Simulation summary

Ti$_{3}$MoWAl (I4/mmm, No. 139) was studied in optB88-vdW (remark: doubtful: it includes the strain energy of another functional's geometry), where its mixing enthalpy with respect to P4/mmm Ti$_{3}$Mo$_{2}$Al and P4/mmm Ti$_{3}$W$_{2}$Al equals 1.626 meV per atom.